Compound  Symmetry  Functional  Remark  Result
trigonal Cu₂O₃Zn  P3̄m1, trigonal  SevenNet-l3i5 (machine-learned potential)  -  unit cell volume 58.37 Å³; number of atoms in the cell 6
orthorhombic GeNa₂S₃  Aea2, orthorhombic  r2SCAN meta-GGA  -  unit cell volume (48 atoms) 1123 Å³
Li2CS3  C2/c  MACE-MPA-0 (machine-learned potential)  doubtful: it relaxed to a cell whose proportions differ from the given one's by over 8%  unit cell volume 489.2 Å³; number of atoms in the cell 24; volume per atom 20.39 Å³
rock salt titanium monocarbide  Fm3̄m, cubic  DFT (PBEsol)  -  unit cell volume (Z = 4) 79.22 Å³
Ba2SrW2O9  R-3m  MACE-MPA-0+D3(BJ) (machine-learned potential)  -  unit cell volume (hexagonal axes) 595.0 Å³; number of atoms in the cell 42; volume per atom 14.17 Å³
HfSn3S4Se4  P3m1  HSE06+D3(BJ)  -  unit cell volume (Z = 1) 278.6 Å³; volume per atom 23.22 Å³
LiBC2O4F2  Cmcm  r2SCAN meta-GGA  -  unit cell volume 451.6 Å³; number of atoms in the cell 40
ThOS  P4/nmm  r2SCAN meta-GGA  -  unit cell volume (Z = 2) 107.2 Å³
tetragonal MgO₄Zn₃  P4̄m2, tetragonal  r2SCAN meta-GGA  -  unit cell volume 94.69 Å³; number of formula units Z 1
monoclinic Ag₂CdS₄Sn  Pm, monoclinic  OFR2  -  unit cell volume (8 atoms) 193.7 Å³
cubic B₆CdCo₂₂  Fm3̄m, cubic  DFT (PBE)  -  unit cell volume (116 atoms) 1157 Å³
monoclinic CuLi₅Te₃  C2/c, monoclinic  r2SCAN meta-GGA  -  unit cell volume (Z = 4) 789.8 Å³
orthorhombic FNbSe₂  Amm2, orthorhombic  PET-MAD-S 1.6 (machine-learned potential)  -  unit cell volume 442.9 Å³; number of formula units Z 4
tetragonal Mn₇Pt  P4/mmm, tetragonal  SevenNet-0 (machine-learned potential)  not the ground state  unit cell volume 90.76 Å³; number of atoms in the cell 8
hexagonal BrLi₇N₂  P6̄m2, hexagonal  r2SCAN+rVV10  -  unit cell volume (Z = 1) 124.4 Å³
tetragonal MoNW  P4/nmm, tetragonal  r2SCAN meta-GGA  -  unit cell volume 71.64 Å³; number of atoms in the cell 6; volume per atom 11.94 Å³
trigonal CHfN₂V₂  P3m1, trigonal  DFT (PBE)  -  unit cell volume (Z = 2) 119.1 Å³
orthorhombic Al₄CoRu₃  Cmmm, orthorhombic  r2SCAN meta-GGA  -  unit cell volume 205.2 Å³; number of formula units Z 2
hexagonal Al₃MnTi₁₂  P6̄m2, hexagonal  r2SCAN meta-GGA  -  unit cell volume (Z = 1) 265.1 Å³
trigonal GeO₂Zn  P3m1, trigonal  r2SCAN meta-GGA  -  unit cell volume (4 atoms) 60.82 Å³
trigonal HgMg₂Se₂Te  P3m1, trigonal  HSE06 hybrid DFT  -  unit cell volume (6 atoms) 176.3 Å³
trigonal C₇Si  P3m1, trigonal  GFN1-xTB (tight binding)  -  unit cell volume 54.44 Å³; number of atoms in the cell 8
trigonal PtSe₄W  P3m1, trigonal  rVV10  -  unit cell volume 135.3 Å³; number of atoms in the cell 6
monoclinic C₂La₂S  C2/m, monoclinic  r2SCAN meta-GGA  -  unit cell volume 205.4 Å³; number of formula units Z 2; volume per atom 20.54 Å³
Mg4Se3S  R3m  r2SCAN+rVV10  -  unit cell volume (hexagonal axes) 602.9 Å³; number of formula units Z 3
monoclinic Bi₂InSbTe₆  Pm, monoclinic  MACE-MPA-0+D3(BJ) (machine-learned potential)  -  unit cell volume (10 atoms) 323.2 Å³
orthorhombic InNSc₂  Cmcm, orthorhombic  r2SCAN meta-GGA  -  unit cell volume 269.6 Å³; number of atoms in the cell 16; volume per atom 16.85 Å³
tetragonal K₂PdF₄ (potassium tetrafluoropalladate(II))  I4/mmm, tetragonal  DFT (PBE)  -  unit cell volume (Z = 2) 250.3 Å³; volume per atom 17.88 Å³
rhombohedral AlKNi₂O₆  R3̄, rhombohedral  r2SCAN+rVV10  -  unit cell volume (hexagonal axes, Z = 3) 382.8 Å³
monoclinic CaMg₅Se₆  C2/m, monoclinic  PET-OMat-S (machine-learned potential)  -  unit cell volume 523.8 Å³; number of atoms in the cell 24
orthorhombic AlCsSSe  Ama2, orthorhombic  MACE-MPA-0 (machine-learned potential)  -  unit cell volume (Z = 4) 591.9 Å³; volume per atom 36.99 Å³
orthorhombic Be₃Si₃VZr₃  Amm2, orthorhombic  r2SCAN meta-GGA  -  unit cell volume 292.6 Å³; number of formula units Z 2; volume per atom 14.63 Å³